DFT results

CaMnF4 (I4/mcm) by GW (G0W0@r²SCAN) => computed band gap 7.28 eV
VMnFe2 (P4/mmm) by r²SCAN => formation energy -0.02 eV/atom
Sr2MnAsO6 (I4/m, #87), 300 K by r²SCAN+U => frequency below which heat is carried in 100 nm grains (50%) 101 cm-1, frequency below which heat is carried in 100 nm grains (90%) 285 cm-1
ZrW14Mo (Cmmm, #65) by r²SCAN => width of hyperbolic range 0.00 eV, mean interband ε2 from 800 to 2500 nm 33
HfTi2B6 (P6/mmm, #191) by r²SCAN => unscreened plasma energy of free electrons 3.95 eV, least unscreened plasma energy over polarisations 3.79 eV, lowest plasmon 22.66 eV, sunlight absorbed by an opaque piece 43 %, daylight through a 10 nm film 22 %, width of hyperbolic range 0.00 eV
AgNiAlF6 (P-31c, #163) by r²SCAN+U => vibrational free energy (50 K) 56 meV/atom, vibrational free energy (100 K) 53 meV/atom, vibrational free energy (200 K) 41 meV/atom, vibrational free energy (298 K) 20 meV/atom, vibrational free energy (600 K) -80 meV/atom, vibrational free energy (1000 K) -271 meV/atom
wurtzite-derived Mg2SbN3 by HSE => computed least direct gap 2.70 eV, computed band gap with spin-orbit coupling 2.70 eV, computed least direct gap with spin-orbit coupling 2.70 eV
CdAl4As4S (R3m) by r²SCAN shifted to the HSE06 gap => computed onset above band gap 0.30 eV, onset of direct absorption at 10 per μm 3.55 eV, direct absorption at 589 nm 0.00 per μm, efficiency of an ideal solar cell 0.5 μm thick by direct absorption 10.9 %